Calculated properties

CoCu5 (P2/m)
functional: DFT-LDA
net magnetic moment μ: 0.19 μB/atom

RbNa2BO3 (Pmmn), Na vacancy
functional: r2SCAN with HSE06 band edges
remark: further charges may be stable
0–0 transition energy for electron capture starting from charge state 0: 3.45 eV
dFC (electron capture, initial charge state 0): 1.20 eV
mean phonon energy ħω for electron capture at q = 0: 86 meV
lower-bound estimate of the Huang–Rhys parameter S for electron trapping in charge state 0: 14.0
classical electron capture barrier ΔEb (initial charge 0): 1.06 eV
Eem (radiative e⁻ capture, initial charge 0): 2.25 eV

Cs3AgCo2Br8 (P-3m1)
functional: r2SCAN+U+rVV10
cell volume per atom: 34.9 A^3/atom

Lu3SCl7 (P3m1)
functional: r2SCAN+rVV10
average Lu Bader charge: 2.09 e
average S Bader charge: -1.22 e
average Cl Bader charge: -0.72 e

amorphous Si22In17Te61
functional: r2SCAN+rVV10
remark: a learned potential made the glass; this method failed its lab check; its conductivities tend to be low
kAF (T = 600 K): 0.118 W/mK

GaAlAs2 (P3m1)
functional: HSE06 hybrid DFT
cell length a: 4.008 angstrom
c-axis length: 19.79 angstrom
ρ_calc: 4.462 g/cc
mean distance to the closest neighbouring atom: 2.458 angstrom

PaOS (P4/nmm)
functional: HSE06 hybrid DFT
computed E_gap: 0.96 eV

F-43m BAs(110) on Pbcm PbO(100)
functional: r2SCAN+rVV10 with HSE06 band edges
valence band offset of BAs with respect to PbO: 0.34 eV
conduction band offset of BAs with respect to PbO: -0.80 eV

α-alumina (R-3c), hydrogen at an interstitial site next to a substitutional fluorine impurity at the oxygen site (H_i–F_O)
functional: PBE0
(+2/0) CTL above the VBM: 5.31 eV
(0/-2) CTL above the VBM: 8.11 eV

BaSrNb4O12 (P2/m)
functional: r2SCAN meta-GGA
cell length a: 6.027 angstrom
unit cell dimension b: 3.874 angstrom
c-axis length: 10.50 angstrom
ρ_calc: 5.343 g/cc
mean distance to the closest neighbouring atom: 1.985 angstrom
conventional-cell β: 90.68 °

Pb2VOF6 (C2/c)
functional: r2SCAN+U
EFG tensor eigenvalue Vzz for V: 6.47 ×10²¹ V/m²
V-site field-gradient asymmetry parameter: 0.13
V quadrupolar coupling constant CQ (absolute value): 8.14 MHz
highest V NQR frequency: 1.74 MHz
EFG tensor eigenvalue Vzz for O: 1.38 ×10²¹ V/m²
O-site field-gradient asymmetry parameter: 0.36

LaRhAl3 (I4mm)
functional: r2SCAN meta-GGA
remark: metallic, and in good metals electrons carry most of the heat
bulk-to-shear modulus ratio: 2.41
longitudinal elastic wave velocity (vl): 5.18 km/s
shear-wave speed cs: 2.68 km/s
average acoustic velocity: 3.00 km/s
Debye temperature θD: 328 K
κph,min: 0.79 W/mK

Ti3GeC2 (P63/mmc)
functional: r2SCAN meta-GGA
real part ε1 of the complex permittivity for 633 nm light: 3.9
Im(ε) at 633 nm: 20

Zr2Se3S3 (Pm), absolute temperature 300 K
functional: r2SCAN+rVV10
median heat-carrier MFP: 64 nm
median phonon group velocity (heat-carrying modes): 2.4 km/s
median phonon scattering time for heat-carrying modes: 21 ps

K3NaMo2O8 (C2/c)
functional: r2SCAN meta-GGA
root-mean-square displacement of K along one axis at 298 K: 0.157 angstrom
root-mean-square displacement of Na along one axis at 298 K: 0.126 angstrom
root-mean-square displacement of Mo along one axis at 298 K: 0.112 angstrom
root-mean-square displacement of O along one axis at 298 K: 0.173 angstrom

mercury selenide (Pnma), under biaxial strain of -0.75% in the (100) plane
functional: rVV10
remark: doubtful: the gap is so narrow that the bands may be crossed or inverted
computed lowest direct bandgap: 0.048 eV
experimental value: unstrained HgSe (F-43m): band gap 0.0 eV (zero-gap material)

SrMgAu2Si2 (P-3m1)
functional: DFT (PBEsol)
min. optical phonon freq. at Γ (imag. as negative): 60.13 1/cm

MgZn2SSe2 (Cm)
functional: HSEsol
computed lowest direct bandgap: 2.816 eV

LiBa4Ga5Se12 (P-421c), using the r2SCAN-rVV10 relaxed structure
functional: B3LYP
computed E_gap: 3.23 eV

Fe2Pd5 (C2/c)
functional: EV93
DOS within ~0.4 eV of EF: 0.797 states/eV per atom
electron spin polarization in an energy window around EF: -62.11 %
highest spin moment of any atom: 3.208 μ_B

ZrAg5Ga (P4/mmm)
functional: DFT (PBEsol)
min. optical phonon freq. at Γ (imag. as negative): 66.26 1/cm
phonon-limited basal-plane resistivity at 300 K: 53.49 μΩ-cm
phonon-limited resistivity along the c axis at 300 K: 58.86 μΩ-cm
λe-ph: 0.970
electron MFP at 300 K: 2.177 nm

Cr2Sn2S5 (C2/m)
functional: r2SCAN+rVV10
remark: the magnetic order is undecided
net magnetic moment μ: 0.67 μB/atom

HgIn(01-12)/Cu(110) interface
functional: r2SCAN+rVV10
interface separation energy: 2.24 J m-2
minimum interfacial distance: 2.63 angstrom
V_CPD: -0.55 eV

calcium metavanadate (C2/m)
functional: r2SCAN meta-GGA
cell volume per atom: 12.3 A^3/atom

Sr2RhAl3 (P63/mmc)
functional: r2SCAN meta-GGA
EFG tensor eigenvalue Vzz for Al: -2.14 ×10²¹ V/m²
Al-site field-gradient asymmetry parameter: 0.17
Al quadrupolar coupling constant CQ (absolute value): 7.59 MHz
highest Al NQR frequency: 2.26 MHz

Pb16HfTi15O48 (Fm-3m)
functional: r2SCANh
ρ_calc: 8.47 g/cc
decomposition energy ΔEd (compound minus competing phases): 35 meV/atom

Sr4SbAs (P4/mmm), Ba substituting for Sr, 1 in 16
functional: r2SCAN meta-GGA
DOS within ~0.4 eV of EF: 0.471 states/eV per atom

Ba2MgIr2Ga (Ibam)
functional: r2SCAN meta-GGA
second-order elastic constant C44: 22.7 GPa
second-order elastic constant C55: 35.2 GPa
second-order elastic constant C66: 24.3 GPa

GaMo4S8 (F-43m)
functional: r2SCAN meta-GGA
ρ_calc: 5.03 g/cc

ZnMnSiO4 (Cmcm)
functional: r2SCAN+U
cell volume per atom: 11.0 A^3/atom

Ta2Pt3Se8 (Pbam)
functional: r2SCAN with HSE06 band edges
p-type pinning energy E_pin(p) − E_VBM: -0.24 eV
n-type doping limit below the CBM: -0.55 eV

AlCrCl6 (C2)
functional: r2SCAN+U+rVV10
average Al Bader charge: 2.47 e
average Cr Bader charge: 1.66 e
average Cl Bader charge: -0.69 e